First-principles data

r²SCAN+rVV10 predicts that Hg5Ga2Se8 [I-4m2] has a volume per atom of 27.0 Å3/atom.